First-principles data

- In2MgCu2S5 in Cm: DFT (r2SCAN) elastic constant (C46) -6.3 GPa
- Bi2Sn2Ba in I4/mmm: r2SCAN+rVV10 nearest neighbours (Sn–Sn) 2.91 Å, nearest neighbours (Sn–Bi) 3.13 Å, nearest neighbours (Ba–Sn) 3.53 Å
- GaMn2C in R3m: DFT (r2SCAN) interband ε2 (3 eV) 17, interband ε2 (5 eV) 14
- pyrophanite (manganese titanate), T/K = 300: r2SCAN+U lattice thermal conductivity 8.3 W/(m K), isotopically pure lattice thermal conductivity 8.4 W/(m K), lattice thermal conductivity in 100 nm grains 5.3 W/(m K), lattice thermal diffusivity 2.9 mm²/s, isochoric heat capacity 2.92 MJ/(m³ K), heat capacity weighted anharmonic linewidth percent of frequency 2.5
- trirutile-type nickel tantalate: BEEF-vdW formation energy -2.38 eV per atom
- tetradymite Bi2Te2S, [11-20], [0001] shear strain component = +3.6%: DFT-LDA energy relative to the unstrained cell 3.482 meV/atom, shear stress 1.008 GPa
- defect chalcopyrite CdAl2Se4 in I-4, holes: HSE06 + SOC highest power factor over relaxation time (300 K) 18 ×10¹⁰ W/(m K² s), highest power factor over relaxation time (600 K) 36 ×10¹⁰ W/(m K² s), highest power factor over relaxation time (900 K) 44 ×10¹⁰ W/(m K² s)
- magnesium telluride (MgTe) in Pnnm: r2SCAN+rVV10 shear modulus 11.3 GPa, Young's modulus 29.1 GPa